DFT results

Within r2SCAN, KLaNiN2 (Pnma) is found to have a volume of the conventional unit cell (Z = 4) of 380.4 Å³ and a volume per atom of 19.02 Å³. Within r2SCAN, SrCaRh₂O₆ (C2/m, no. 12) is found to have a volume of the conventional unit cell of 463.5 Å³, a number of atoms in the cell of 40 and a volume per atom of 11.59 Å³. La₃MoO₆ (R3̄, no. 148) was studied in r²SCAN+U, where its volume of the unit cell (hexagonal axes) equals 991.2 Å³ and its number of formula units Z equals 6. Ba₇SrIr₂S₁₂ (R32, no. 155) was studied in r2SCAN, where its cell volume V (hexagonal axes) equals 1767 Å³, its number of formula units Z equals 3 and its volume per atom equals 26.78 Å³. KTcH₂F₈ (P1̄, no. 2) was studied in r²SCAN+rVV10, where its unit-cell volume (12 atoms) equals 160.0 Å³. Within PBE+D3(BJ), Li₂Nb₄O₁₁ (C2/m, no. 12) is found to have a volume of the unit cell of 452.4 Å³ and a number of formula units Z of 2. Within PBEsol, YTaO4 (I-4m2) is found to have a unit cell volume of 175.1 Å³, a number of formula units Z of 2 and a volume per atom of 14.59 Å³. Within GFN1-xTB (tight binding), InGa₂N₃ (P6₃mc, no. 186) is found to have a cell volume of 171.4 Å³, a number of formula units Z of 2 and a volume per atom of 14.28 Å³. Within r2SCAN, MoWSb₃ (Cm, no. 8) is found to have a unit cell volume (20 atoms) of 426.5 Å³. Within HSE12s, HfGeSe₄ (I4₁/a, no. 88) is found to have a unit cell volume (24 atoms) of 539.4 Å³. Sb₂TeCl (R3̄m, no. 166) was studied in r²SCAN+rVV10, where its unit cell volume (hexagonal axes, 24 atoms) equals 774.7 Å³. Within optPBE-vdW, Ba₄N₂HCl (R3̄m, no. 166) is found to have a conventional cell volume (hexagonal axes, Z = 3) of 626.6 Å³. CsInS₂ (C2/c, no. 15) was studied in r2SCAN, where its unit-cell volume equals 565.7 Å³ and its number of atoms in the cell equals 16. Within PET-OMat-S (machine-learned potential), ZrIn₃ (Fmmm, no. 69) is found to have a cell volume of 366.3 Å³, a number of formula units Z of 4 and a volume per atom of 22.90 Å³. Within r²SCAN+rVV10, TiMo2TaTe8 (Pmm2) is found to have a cell volume (12 atoms) of 317.3 Å³. Within r²SCAN+rVV10, Ac2PuTe3 (Immm) is found to have a unit-cell volume (12 atoms) of 424.8 Å³. Within r2SCAN, Fr₃HCl₂ (P3̄m1, no. 164) is found to have a cell volume of 253.6 Å³, a number of atoms in the cell of 6 and a volume per atom of 42.26 Å³. θ-Al₂Cu was studied in OFR2, where its unit-cell volume (12 atoms) equals 171.9 Å³. Cd₂C₂O₃SI₄ (P1, no. 1) was studied in r2SCAN, where its unit cell volume equals 367.0 Å³ and its number of formula units Z equals 1. CsCaAs (P4/nmm, no. 129) was studied in r²SCAN+rVV10, where its volume of the conventional unit cell (Z = 2) equals 217.6 Å³ and its volume per atom equals 36.26 Å³. BaPdGe₂ (R3̄m, no. 166) was studied in MACE-MPA-0 (machine-learned potential), where its cell volume V (hexagonal axes) equals 293.5 Å³, its number of atoms in the cell equals 12 and its volume per atom equals 24.46 Å³. Within r²SCAN+rVV10, 1T-TaS₂ is found to have a conventional cell volume (Z = 1) of 58.44 Å³ and a volume per atom of 19.48 Å³. Within SevenNet-0 (machine-learned potential), SrRh₂SiAs (I4mm, no. 107) is found to have a volume of the unit cell of 185.8 Å³ and a number of atoms in the cell of 10. Within r2SCAN, La₂MoMnSi₂C (Cm, no. 8) is found to have a unit-cell volume (Z = 2) of 276.2 Å³. Within PET-MAD-S 1.6 (machine-learned potential), TaIr₂Cu (I4/mmm, no. 139) is found to have a unit-cell volume (8 atoms) of 116.7 Å³ and a volume per atom of 14.59 Å³. Within MACE-MPA-0 (machine-learned potential), Rb₂CaThS₄ (P2/m, no. 10) is found to have a unit-cell volume of 239.4 Å³, a number of atoms in the cell of 8 and a volume per atom of 29.93 Å³. CaPtAl₄Si₂ (P4/mmm, no. 123) was studied in r2SCAN, where its volume of the unit cell equals 144.9 Å³ and its number of formula units Z equals 1. SrCaO₂ (I4₁/amd, no. 141) was studied in PBEsol, where its cell volume V equals 243.3 Å³, its number of formula units Z equals 4 and its volume per atom equals 15.21 Å³. Sr4As2Te (I-42d) was studied in r²SCAN+rVV10, where its volume of the conventional unit cell equals 878.9 Å³ and its number of atoms in the cell equals 28. ZrTiMoCu (F-43m) was studied in r2SCAN, where its cell volume V (16 atoms) equals 262.5 Å³. PtNi₃Si₄ (P2₁, no. 4) was studied in PBE, where its conventional cell volume (Z = 2) equals 208.9 Å³. Within PET-OMat-S+D3(BJ) (machine-learned potential), Sn₂GeSSe₅ (Cm, no. 8) is found to have a cell volume V (18 atoms) of 434.5 Å³ and a volume per atom of 24.14 Å³.